Within r2SCAN+rVV10, SrLaAsS [R3m, #160] is found to have a unit-cell volume (hexagonal axes, Z = 3) of 344.0 Å³ and a volume per atom of 28.67 Å³.

HfTa2AlC4 [P-1, #2] was studied in r²SCAN, where its conventional cell volume (Z = 1) equals 89.10 Å³ and its volume per atom equals 11.14 Å³.

beta-gallium sesquioxide [C2/m, #12] was studied in PET-OMAD-S (machine-learned potential), where its unit cell volume equals 211.5 Å³, its number of formula units Z equals 4 and its volume per atom equals 10.58 Å³.

CoZn5O6 [P3m1, #156] was studied in rigid-ion Morse (force field), where its unit-cell volume equals 140.2 Å³ and its number of formula units Z equals 1.